{"compound": "PdCo5(10-10)", "space_group": "P-3m1, No. 164", "system": "4.4 Å film", "method": "PBEsol+DMFT", "linear specific heat coefficient γ [mJ/(mol K²)]": 207.42}
{"compound": "HfZrGe4", "space_group": "Amm2", "method": "DFT (r2SCAN)", "E_above_hull [meV per atom]": 0.0, "atomization energy per atom [eV atom⁻¹]": 5.15, "electronic density of states at the Fermi level N(E_F) [per eV per atom]": 0.27, "unrenormalised electronic heat capacity coefficient [mJ/(mol K²)]": 3.78, "ρ [g/cm^3]": 8.60, "ΔE_f with SOC [eV atom⁻¹]": -0.553}
{"compound": "Au2La5Sb", "space_group": "I4/mcm, No. 140", "method": "DFT (r2SCAN)", "E_above_hull [meV per atom]": 36, "atomization energy per atom [eV atom⁻¹]": 4.46, "electronic density of states at the Fermi level N(E_F) [per eV per atom]": 0.93, "unrenormalised electronic heat capacity coefficient [mJ/(mol K²)]": 17.60, "ρ [g/cm^3]": 8.12, "ΔE_f with SOC [eV atom⁻¹]": -0.854}
{"compound": "dihafnium nitride (Hf2N)", "space_group": "Pnnm, No. 58", "method": "DFT (r2SCAN)", "E_above_hull [meV per atom]": 5, "atomization energy per atom [eV atom⁻¹]": 7.19, "electronic density of states at the Fermi level N(E_F) [per eV per atom]": 0.38, "unrenormalised electronic heat capacity coefficient [mJ/(mol K²)]": 2.67, "ρ [g/cm^3]": 13.41, "ΔE_f with SOC [eV atom⁻¹]": -1.357}
{"compound": "Tl4Ce3MnS8", "space_group": "R-3m", "method": "r²SCAN+rVV10", "E_above_hull [meV per atom]": 33, "atomization energy per atom [eV atom⁻¹]": 4.59, "electronic density of states at the Fermi level N(E_F) [per eV per atom]": 0.86, "unrenormalised electronic heat capacity coefficient [mJ/(mol K²)]": 32.5, "ρ [g/cm^3]": 6.11, "ΔE_f with SOC [eV atom⁻¹]": -1.393}
{"compound": "InIr3Ba3", "space_group": "Cmcm, No. 63", "method": "DFT (r2SCAN)", "E_above_hull [meV per atom]": 98, "atomization energy per atom [eV atom⁻¹]": 4.58, "electronic density of states at the Fermi level N(E_F) [per eV per atom]": 0.53, "unrenormalised electronic heat capacity coefficient [mJ/(mol K²)]": 8.68, "ρ [g/cm^3]": 9.40, "ΔE_f with SOC [eV atom⁻¹]": -0.307}
{"compound": "GaNi5Se2", "space_group": "I4/mmm, No. 139", "system": "-1% biaxial strain in the (001) plane", "method": "PBEsol+DMFT", "linear specific heat coefficient γ [mJ/(mol K²)]": 12.840}
{"compound": "Zr6Ra2N9", "space_group": "P-31m, No. 162", "method": "r²SCAN, harmonic", "high-to-low edge ratio of the lowest-lying vibrational band gap at the r2SCAN level (1 if no gap opens)": 1, "ZPVE (r²SCAN) [meV per atom]": 59.8, "vibrational contribution to the entropy at 298 K using the r²SCAN functional [J/(mol K)]": 369}
{"compound": "Ca3Ni2Rh2As4", "space_group": "P-3m1", "method": "DFT (r2SCAN)", "E_above_hull [meV per atom]": 29, "atomization energy per atom [eV atom⁻¹]": 4.32, "electronic density of states at the Fermi level N(E_F) [per eV per atom]": 0.64, "unrenormalised electronic heat capacity coefficient [mJ/(mol K²)]": 16.6, "ρ [g/cm^3]": 5.80}
{"compound": "Zr5N6", "space_group": "C2/m, No. 12", "method": "r²SCAN, harmonic, at constant volume", "harmonic phonon specific heat C_ph at 298 K using the r2SCAN functional [J/(mol K)]": 214}
{"compound": "Sc2H", "space_group": "Pna21", "method": "DFT (r2SCAN)", "E_above_hull [meV per atom]": 14, "atomization energy per atom [eV atom⁻¹]": 3.82, "electronic density of states at the Fermi level N(E_F) [per eV per atom]": 0.61, "unrenormalised electronic heat capacity coefficient [mJ/(mol K²)]": 4.29, "ρ [g/cm^3]": 2.93}
{"compound": "La2ScPt3Ga4", "space_group": "P-4m2", "method": "DFT (r2SCAN)", "E_above_hull [meV per atom]": 98, "atomization energy per atom [eV atom⁻¹]": 5.03, "electronic density of states at the Fermi level N(E_F) [per eV per atom]": 0.60, "unrenormalised electronic heat capacity coefficient [mJ/(mol K²)]": 14.1, "ρ [g/cm^3]": 9.67, "ΔE_f with SOC [eV atom⁻¹]": -0.990}
{"compound": "Cr2GaC", "space_group": "P63/mmc", "method": "DFT (r2SCAN)", "50 K vibrational entropy [J/(mol K)]": 4.8, "100 K vibrational entropy [J/(mol K)]": 22.0, "200 K vibrational entropy [J/(mol K)]": 58.8, "298 K vibrational entropy [J/(mol K)]": 88.4, "600 K vibrational entropy [J/(mol K)]": 149.6, "1000 K vibrational entropy [J/(mol K)]": 198.4}
{"compound": "Be2Ge2As3P", "space_group": "C2, No. 5", "method": "DFT (r2SCAN)", "50 K vibrational entropy [J/(mol K)]": 14.4, "100 K vibrational entropy [J/(mol K)]": 53.6, "200 K vibrational entropy [J/(mol K)]": 131.2, "298 K vibrational entropy [J/(mol K)]": 193.6, "600 K vibrational entropy [J/(mol K)]": 319.2, "1000 K vibrational entropy [J/(mol K)]": 418.4}
{"compound": "SrC8", "space_group": "Fddd, No. 70", "method": "DFT (r2SCAN)", "E_above_hull [meV per atom]": 2, "atomization energy per atom [eV atom⁻¹]": 7.03, "electronic density of states at the Fermi level N(E_F) [per eV per atom]": 0.19, "unrenormalised electronic heat capacity coefficient [mJ/(mol K²)]": 3.96, "ρ [g/cm^3]": 2.97}
{"compound": "ZnPd2Sc", "space_group": "I4/mmm, No. 139", "method": "DFT (r2SCAN)", "E_above_hull [meV per atom]": 0.0, "atomization energy per atom [eV atom⁻¹]": 4.23, "electronic density of states at the Fermi level N(E_F) [per eV per atom]": 0.37, "unrenormalised electronic heat capacity coefficient [mJ/(mol K²)]": 3.52, "ρ [g/cm^3]": 8.60}